[r2SCAN+rVV10] amorphous Si30Ge29Se22S19 (remark: a learned potential made the glass): phonon entropy Sph (T = 300 K) = 3.69 k_B per atom, phonon zero-point energy = 42.4 meV/atom
[r2SCAN+rVV10] a-Ge₃₀As₃₄Te₃₆ (at.%) (remark: a learned potential made the glass): phonon entropy Sph (T = 300 K) = 5.09 k_B per atom, phonon zero-point energy = 24.5 meV/atom
[r²SCAN] orthorhombic LaZn₇ [Immm]: hull distance = 46 meV/atom, E_coh = 2.05 eV/atom, DOS at EF = 0.34 per eV per atom, γ_bare = 6.40 mJ/(mol K²), D_calc = 7.06 g/cm3
[PBEsol+DMFT] orthorhombic TaW₂MoP₄ [Amm2]: linear specific heat coefficient γ = 8.264 mJ/(mol K²)
[r²SCAN] tetragonal Mg₄IrPt₃ [P4/mmm]: hull distance = 14 meV/atom, E_coh = 4.65 eV/atom, DOS at EF = 0.20 per eV per atom, γ_bare = 3.76 mJ/(mol K²), D_calc = 11.99 g/cm3, DFT+SOC formation energy = -0.736 eV/atom
[r2SCAN+rVV10] a-HfO₂–Y₂O₃–SiO₂ (80 mol% HfO₂, 8.1 mol% Y₂O₃, 11.9 mol% SiO₂) (remark: a learned potential made the glass): phonon entropy Sph (T = 300 K) = 2.38 k_B per atom, phonon zero-point energy = 70.6 meV/atom
[r²SCAN] monoclinic Gd₂Ti₄O₁₁ [C2/c]: phonon entropy Sph(50 K) = 19 J/(mol K), phonon entropy Sph(100 K) = 73 J/(mol K), phonon entropy Sph(200 K) = 201 J/(mol K), phonon entropy Sph(298 K) = 314 J/(mol K), phonon entropy Sph(600 K) = 566 J/(mol K), phonon entropy Sph(1000 K) = 772 J/(mol K)
[r2SCAN+rVV10] K2Hg2Bi [Immm]: hull distance = 13 meV/atom, E_coh = 1.54 eV/atom, DOS at EF = 0.27 per eV per atom, γ_bare = 3.15 mJ/(mol K²), D_calc = 6.85 g/cm3, DFT+SOC formation energy = -0.380 eV/atom
[PBEsol, harmonic] orthorhombic Sc₃SeS₂ [Immm]: ω_upper/ω_lower for the first phonon band gap (PBEsol, 1 if none) = 1, PBEsol zero-point energy = 37.8 meV/atom, S_vib (298 K, PBEsol) = 176.4 J/(mol K)
[r2SCAN+rVV10, harmonic, at constant volume] orthorhombic Na₂PtSe₂ [Cmc2₁]: harmonic phonon specific heat Cph at 298 K using the r2SCAN functional = 119.0 J/(mol K)
[PBEsol+DMFT] γ-TiAl [P4/mmm], -1% uniaxial strain along [001]: linear specific heat coefficient γ = 5.762 mJ/(mol K²)
[r²SCAN] hexagonal Y₃AuAl₃Ge₂ [P6̄2m]: hull distance = 3 meV/atom, E_coh = 4.61 eV/atom, DOS at EF = 0.47 per eV per atom, γ_bare = 9.90 mJ/(mol K²), D_calc = 6.28 g/cm3, DFT+SOC formation energy = -0.804 eV/atom
[PBEsol+DMFT at 600 K with a fixed double counting] orthorhombic Ti₃Ni₃Zn₂Ga [Amm2]: minimum of the magnetic-ion character at the VBM and at the CBM (DMFT, 0 if gapless or if the gap is set by a wide band) = 0.00 %, electronic heat capacity coefficient by DMFT = 14.76 mJ/(mol K²)
[PBEsol+DMFT] V5Re6Si [Cmmm]: linear specific heat coefficient γ = 14.30 mJ/(mol K²)
[GGA-PBEsol] orthorhombic SrPbSn₂O₆ [Imm2]: wavenumber of the lowest-lying optical phonon at the Brillouin zone centre (negative if imaginary) = 50.28 cm⁻¹, mean clamped-ion dielectric constant = 5.327, orientation-averaged linear thermal expansion coefficient αL(300 K) = 8.728 ppm/°C, average Grüneisen parameter at 300 K = 1.549, heat capacity at 300 K under constant pressure = 210.1 J/(mol K), S at 298.15 K = 257.7 J/(mol K)
[r²SCAN] tetragonal Ba₂Zn₄GaSi₃ [P4̄m2]: hull distance = 33 meV/atom, E_coh = 3.02 eV/atom, DOS at EF = 0.26 per eV per atom, γ_bare = 6.1 mJ/(mol K²), D_calc = 5.51 g/cm3